Calculations on CdCoPu₂O₈ (Cmmm, No. 65) with r2SCAN+U yield an E_hull of 46 meV atom⁻¹, a mass density of 8.38 g cm⁻³ and an energy of formation including the spin-orbit interaction of -2.361 eV per atom.
Calculations on electrons in Sr3ZnO4 (Cmmm) with HSE06+SOC yield a thermopower at 900 K for a doping level of 1e+18 cm⁻³ of -498 μV/K, a thermopower at 900 K for a doping level of 1e+19 cm⁻³ of -303 μV/K and a thermopower at 900 K for a doping level of 1e+20 cm⁻³ of -129 μV/K.
Calculations on glassy La₀.₅Zr₀.₅O₁.₁₇N₀.₃₉ with r2SCAN+rVV10 (remark: a learned potential made the glass) yield a ρ of 5.83 g cm⁻³.
Calculations on NbV6W2 (P-1) with r²SCAN yield a principal EFG component V_zz at the Nb site of 1.85 ×10²¹ V/m², a Nb quadrupolar asymmetry parameter η_Q of 0.78, a magnitude of the Nb quadrupole coupling constant of 14.3 MHz, a highest ν_NQR(Nb) of 2.26 MHz, a principal EFG component V_zz at the W site of -10.2 ×10²¹ V/m² and a W quadrupolar asymmetry parameter η_Q of 0.49.
With optB88-vdW, we obtain for monoclinic NbTe2 (C2/m) (remark: doubtful: it includes the strain energy of another functional's geometry) a formation energy per atom of -0.4 eV per atom.
With r2SCAN+rVV10, we obtain for ZnAl₂SiN₄ (Pmn2₁, No. 31) an incompressibility of 215 GPa.
Calculations on Be₂SbI (Pna2₁, No. 33) with r²SCAN yield a volume of 24 A^3/atom.
With r²SCAN, we obtain for Zn₁₃Ga₃ (Amm2, No. 38) an electron occupation of the 3d subshell per zinc atom of 10, a Zn 3d-band center vs. E_F (occupied states) of -7.66 eV, an electron occupation of the 4s subshell per gallium atom of 1.4, a Ga 4s-band center vs. E_F (occupied states) of -6.85 eV, an electron occupation of the 4p subshell per gallium atom of 3.2 and a Ga 4p-band center vs. E_F (occupied states) of -3.45 eV.
Calculations on S on O's site in YScO2(O2) (Cm) (site 2a at 0.78 0 0.66) with r2SCAN with HSE06 band edges yield a number of unpaired electrons per defect of charge +4 of 0.00, a number of unpaired electrons per defect of charge +3 of 1, a number of unpaired electrons per defect of charge +2 of 0.00 and a number of unpaired electrons per defect of charge 0 of 0.00.
Calculations on ReMo₃SSe₇ (Pm, No. 6) with vdW-DF2 yield a volume of 23 A^3/atom.
Calculations on K₂CaVCl₆ (Fm-3m, No. 225) with r2SCAN+U+rVV10 yield a ΔE to next VB (same spin) of 0.03 eV.
Calculations on RhPd2Zn3Ga3 (P-62m) with r²SCAN yield a spectral width of the hyperbolic regime of 0.00 eV and an average interband ε₂ between 800 and 2500 nm of 36.